Simulation summary

With PET-OMat-S (machine-learned potential), we obtain for Ba2CoCuN in P4/mmm a unit cell volume of 117.5 Å³ and a number of atoms in the cell of 5.
Calculations on YTi₂TaO₈ in I-4m2, #119 with PBE yield a unit cell volume (Z = 2) of 304.1 Å³.
With r²SCAN+rVV10, we obtain for Y₃Te₂Se in C2/m, #12 a volume of the conventional unit cell (Z = 4) of 652.6 Å³ and a volume per atom of 27.19 Å³.
With r²SCAN, we obtain for Ruddlesden-Popper Sr₂MnO₄ a unit cell volume of 178.6 Å³ and a number of formula units Z of 2.
With r²SCAN, we obtain for Cu₆Ga in R-3m, #166 a unit cell volume (hexagonal axes) of 249.3 Å³ and a number of formula units Z of 3.
Calculations on Sn₃Bi₂Se₆ in P-31m, #162 with PET-MAD-S 1.6 (machine-learned potential) yield a unit cell volume (Z = 1) of 325.0 Å³ and a volume per atom of 29.54 Å³.
Calculations on Pd₄Au₅Ga in C2/m, #12 with r²SCAN yield a unit cell volume of 323.8 Å³ and a number of atoms in the cell of 20.
Calculations on Cs₂NaNbSe₄ in Fddd, #70 with r²SCAN+rVV10 yield a unit-cell volume (Z = 8) of 2390 Å³.
Calculations on CsNbO₃ in P4mm, #99 with PBEsol yield a cell volume of 88.23 Å³, a number of atoms in the cell of 5 and a volume per atom of 17.65 Å³.
With r²SCAN+U, we obtain for SrCuP₂O₇ in P2₁/c, #14 a conventional cell volume of 547.4 Å³ and a number of atoms in the cell of 44.
Calculations on Ca₂IrNi in R3m, #160 with vdW-DF2 yield a volume of the conventional unit cell (hexagonal axes) of 339.5 Å³, a number of atoms in the cell of 12 and a volume per atom of 28.29 Å³.
Calculations on orthorhombic CaCl2 in Pnnm with LDA yield a unit-cell volume of 154.6 Å³, a number of formula units Z of 2 and a volume per atom of 25.77 Å³.
With r²SCAN+rVV10, we obtain for Sr₃RhH₄O in P4/mmm, #123 a volume of the unit cell of 130.0 Å³ and a number of formula units Z of 1.
With PBEsol, we obtain for MoVN₂ in P4/mmm, #123 a cell volume (Z = 1) of 37.02 Å³ and a volume per atom of 9.255 Å³.
With r²SCAN, we obtain for Cs₄Co₂SeS₃F₂ in Cm, #8 a volume of the conventional unit cell (Z = 2) of 544.6 Å³.
With r²SCAN+rVV10, we obtain for GeBi₂Te₄ in R3m, #160 a unit cell volume (hexagonal axes) of 685.0 Å³, a number of formula units Z of 3 and a volume per atom of 32.62 Å³.